Simulation summary

Au4AgHf [C2/m, no. 12] | DFT (r2SCAN) | energy above hull (E_hull) 51 meV/atom | cohesive energy 4.14 eV atom⁻¹ | DOS at the Fermi level 0.48 per eV per atom | bare electronic specific heat coefficient γ 6.72 mJ/(mol K²) | theoretical density 16.5 g/cc | E_form (SOC) -0.329 eV atom⁻¹
Ni9V2Sc [P4/mmm, no. 123] | DFT (r2SCAN) | energy above hull (E_hull) 34 meV/atom | cohesive energy 4.85 eV atom⁻¹ | DOS at the Fermi level 0.77 per eV per atom | bare electronic specific heat coefficient γ 21.8 mJ/(mol K²) | theoretical density 8.21 g/cc
Sn5Se4S [C2/m, no. 12] | r²SCAN+rVV10 | energy above hull (E_hull) 54 meV/atom | cohesive energy 3.55 eV atom⁻¹ | DOS at the Fermi level 0.007 per eV per atom | bare electronic specific heat coefficient γ 0.17 mJ/(mol K²) | theoretical density 5.95 g/cc | E_form (SOC) -0.422 eV atom⁻¹
Sn2Zn2Ca2Ba [R-3m, no. 166] | DFT (r2SCAN) | energy above hull (E_hull) 99 meV/atom | cohesive energy 2.77 eV atom⁻¹ | DOS at the Fermi level 0.10 per eV per atom | bare electronic specific heat coefficient γ 1.68 mJ/(mol K²) | theoretical density 4.89 g/cc | E_form (SOC) -0.533 eV atom⁻¹